First-principles data

| crystal | symmetry | case | theory | remark | electron effective mass [mₑ] | experimental value |
|---|---|---|---|---|---|---|
| VRb₃O₃Se | R3c | - | r2SCAN+rVV10 | - | 12.00 | - |
| CaFeGe2O6 | P21/c | - | r2SCAN+U | - | 0.41 | - |
| C₁₀H₁₂ClN₃O | P1̄ | - | r2SCAN+rVV10 | - | 6.60 | - |
| C₁₈H₁₀Cl₂O₂S₂ | P1̄ | -3.6% axial strain in the [100] direction | LDA | doubtful | 6.51 | - |
| Na2Tl2Se3 | C2/m | - | r2SCAN+rVV10 | - | 0.45 | - |
| CuAlTiSe4 | I-4 | - | PBEsol | - | 1.01 | - |
| AlVO4 | P63mc | - | r2SCAN | - | 3.90 | - |
| CuHg2BS4 | I-4 | - | r2SCAN | - | 0.13 | - |
| In₃CdAsSe₄ | P3m1 | - | HSE06 with spin-orbit coupling where it matters, over all directions | - | 0.10 | - |
| rubidium lead protactinium oxide (RbPbPaO₅) | C2/c | - | r2SCAN | - | 0.99 | - |
| K₄Na₂AsBi | P6̄m2 | - | r2SCAN+rVV10 | - | 0.11 | - |
| sodium lead telluride (Na₂Pb₃Te₄) | C2/m | - | r2SCAN+rVV10 | - | 0.52 | - |
| MnRb₂P₂S₆ | P2₁/c | - | r2SCAN+rVV10 | - | 6.80 | - |
| C₁₃H₁₁ClN₂OPt | P1̄ | - | r2SCAN+rVV10 | - | 4.10 | - |
| strontium nickel tungsten oxide (Sr₂NiWO₆) | C2/m | - | r2SCAN+U | - | 3.10 | - |
| SnO2 | P6222 | - | LDA | - | 0.34 | SnO2 (P42/mnm): electron mass 0.3 m_e (density-of-states) |
| SrSi₂O₅ | Cmce | - | r2SCAN | - | 0.45 | - |
| Sr2MnGaO5 | Fmmm | - | r2SCAN+U | - | 0.58 | - |
| C₉H₇N₃OSe | P1̄ | - | LDA | doubtful | 6.04 | - |
| Co3Sn(PO4)4 | Pm | - | r2SCAN+U | - | 26.00 | - |
| C₁₂H₈Eu₂N₄O₁₄ | C2/c | - | r2SCAN+rVV10 | - | 31.00 | - |
| potassium lithium palladium fluoride (K₂LiPdF₆) | I4/mmm | - | r2SCAN | - | 3.60 | - |
| cubic TaKO₃ | - | - | LDA | - | 0.37 | electron mass 0.8 m_e (perovskite, density-of-states, Seebeck coefficient) |
| ordered Mg₀.₂₅Cd₀.₇₅S₀.₂₅Se₀.₇₅ | P3m1 | biaxially strained by -3% in the (0001) plane | vdW-DF3-opt1 | - | 0.10 | - |
| cesium chromium oxide (Cs₂Cr₄O₁₃) | P2₁/c | - | r2SCAN | - | 48.00 | - |
| potassium promethium holmium telluride (K₂PmHoTe₄) | P2/m | - | r2SCAN+rVV10 | - | 0.51 | - |
| barium erbium antimonide (Ba₃ErSb₃) | C2/c | - | r2SCAN+rVV10 | - | 0.45 | - |
| rubidium lithium neptunium chloride (Rb₃Li₂NpCl₉) | P3̄m1 | - | r2SCAN+rVV10 | - | 7.50 | - |
| Mg4HgO5 | I4/m | - | r2SCAN | - | 0.32 | - |
| sodium lithium osmium oxide (Na₂Li₂OsO₆) | P3̄1m | - | r2SCAN | - | 1.90 | - |
| CuCNH2S2 | P212121 | - | r2SCAN | - | 1.80 | - |
| BiSr₄Rb₃KAs₃ | I4mm | - | optPBE-vdW | - | 0.20 | - |